Task: estimate the r²SCAN result for NiIrSi (space group F-43m, no. 216).
Answer: conventional cell volume 161.2 Å³, number of formula units Z 4 and volume per atom 13.43 Å³

Task: estimate the PBEsol result for CdZnSSe (space group R3m, no. 160).
Answer: conventional cell volume (hexagonal axes) 281.4 Å³, number of atoms in the cell 12 and volume per atom 23.45 Å³